Simulation summary

## orthorhombic HfTiZr₂Se₈ (C222, orthorhombic)
DFT-PBE results
unit cell volume: 628.6 Å³
number of atoms in the cell: 24
volume per atom: 26.19 Å³